formula & space group & case & functional & result \\
\hline
Sn4AuPt3Ca2 & P-4m2, tetragonal & - & DFT-r2SCAN & width of the energy range where the principal components of Re ε differ in sign 0.00 eV; average imaginary part of the interband relative permittivity (800–2500 nm) 35 \\
boron nitride & F-43m, cubic & substitutional palladium impurity at the boron site (PdB) & r2SCAN, against HSE06's band edges & donor level below the CBM 4.14 eV; acceptor level above the VBM 3.58 eV; deepest defect transition level, from the nearer of the VBM and CBM 2.21 eV \\
Cu3Y3Si & C2/m, monoclinic & - & DFT-r2SCAN & R(450 nm) 41 %; R(550 nm) 49 %; R(633 nm) 55 %; R(650 nm) 55 % \\
Na4LiReO6 & C2/m & - & r2SCAN shifted to the HSE06 gap & n∞ 2.01; electronic dielectric constant 4.04; refractive index at 589 nm 2.10; optical birefringence (λ → ∞) 0.075; double refraction for 589 nm light 0.086; Abbe number 14 \\